DFT-HSE06 gives Ba2F8LaTl [No. 119] a calculated min. direct gap of 6.31 eV, a bandgap calculated with spin–orbit coupling (SOC) of 5.96 eV and a calculated Eg^dir (with SOC) of 6.07 eV.
DFT-HSE06 predicts that Cs3Nd2HoO6 [C2/m] (remark: 4f levels left out) has a calculated min. direct gap of 4.02 eV.
DFT-HSE06 gives As6Ca5Ga2 [No. 55] a calculated min. direct gap of 0.70 eV and a bandgap calculated with spin–orbit coupling (SOC) of 0.69 eV.
r2SCANh gives LiTiOF3 [Pc] a calculated min. direct gap of 4.42 eV, a crystal density of 3.32 g/cm^3 and a decomposition energy ΔEd (compound minus competing phases) of 7 meV per atom.